Ag4Ba3Cu2 (C2/m, No. 12) by r2SCAN meta-GGA → formation enthalpy -0.18 eV atom⁻¹
O7P4 (P2_1/c, No. 14) by r²SCAN+rVV10 → formation enthalpy -1.81 eV atom⁻¹
CaGeTe2 (P4/mmm, No. 123), spin-unpolarized by r²SCAN+rVV10 → formation enthalpy -0.92 eV atom⁻¹
Ba3O7Sc2 (I4/mmm, No. 139) by AM05 (remark: doubtful: it includes the strain energy of another functional's geometry) → formation enthalpy -2.74 eV atom⁻¹
Nb3NiSi2 (P42/mmc) by r2SCAN meta-GGA → formation enthalpy -0.51 eV atom⁻¹
K2ThBr8 (C2/m) by r²SCAN+rVV10 → formation enthalpy -1.57 eV atom⁻¹
AgLaPb (P6_3mc, No. 186) by optPBE-vdW → formation enthalpy -0.51 eV atom⁻¹
Ir2Pb3 (P-3m1) by OFR2 (remark: doubtful: it includes the strain energy of another functional's geometry) → formation enthalpy 0.25 eV atom⁻¹
Ag3PS4 (P-43n) by r2SCAN meta-GGA → formation enthalpy -0.24 eV atom⁻¹
BC8 Si by r2SCAN meta-GGA → formation enthalpy 0.19 eV atom⁻¹
AgKO2 (C2/c, No. 15) by r²SCAN+D4 → formation enthalpy -0.77 eV atom⁻¹
GaGeNaS4 (I-4, No. 82) by GGA-PBEsol → formation enthalpy -0.71 eV atom⁻¹